compound; symmetry; method; result
monoclinic NaScP2O7; #14; DFT (r2SCAN); "hole polaron coupling constant (Froehlich alpha) 7.18; mean polar LO phonon energy 70 meV"
Ti4AlSiN2; P-6m2; DFT (r2SCAN); incompressibility 178 GPa
tetragonal MnI2Br5; #79; r2SCAN+rVV10; Fermi-level density of states g(EF) in the presence of SOC 0.20 per eV per atom
orthorhombic MgPa2S5; #55; hybrid DFT (HSE06); size of the largest magnetic moment inside any protactinium atomic sphere 0.79 μB